compound, symmetry, method, result
CaCuVO4, Cmcm, r²SCAN, cell volume V (28 atoms) 358.4 Å³
Ti3AlC, Pm-3m, GGA-PBEsol, cell volume V (Z = 1) 71.02 Å³; volume per atom 14.20 Å³
Fe2Ir3B, P6_3/mmc, r²SCAN, cell volume V (Z = 2) 149.3 Å³
MnFeTa2O8, Cm, GGA-PBE, cell volume V 311.1 Å³; number of atoms in the cell 24